Computed values

- tetragonal CaPt3B [P4mm]: r²SCAN unit cell volume 78.55 Å³, number of formula units Z 1
- NiSi [P63/mmc]: BEEF-vdW cell volume V (Z = 2) 62.67 Å³
- GaVO4 [Fd-3m]: PET-MAD-S 1.6 (machine-learned potential) cell volume (Z = 8) 549.3 Å³, volume per atom 11.44 Å³
- tetragonal HfAg2 [P4/nmm]: HSE06 volume of the conventional unit cell (Z = 2) 116.0 Å³, volume per atom 19.33 Å³
- defect chalcopyrite CdIn2Se4: PBEsol conventional cell volume 394.9 Å³, number of formula units Z 2
- orthorhombic Cs2AgI [Cmcm]: r2SCAN+rVV10 volume of the unit cell 801.9 Å³, number of atoms in the cell 16, volume per atom 50.12 Å³
- rhombohedral K3InF6 [R-3]: r²SCAN unit cell volume (hexagonal axes) 540.0 Å³, number of atoms in the cell 30
- orthorhombic Ta3Ag2 [Fmmm]: EAM (force field) (remark: doubtful: it relaxed to a cell whose proportions differ from the given one's by over 8%) unit-cell volume 365.9 Å³, number of formula units Z 4, volume per atom 18.29 Å³
- SSi3O8 [C2]: MACE-MPA-0 (machine-learned potential) cell volume (Z = 2) 346.2 Å³
- Ca2Sn3 [Immm]: HSE06 unit cell volume (Z = 2) 297.5 Å³
- Ag5Cu3S4 [Pmm2]: r2SCANh unit-cell volume 232.7 Å³, number of formula units Z 1
- AlSb: PBE cell volume (8 atoms) 240.8 Å³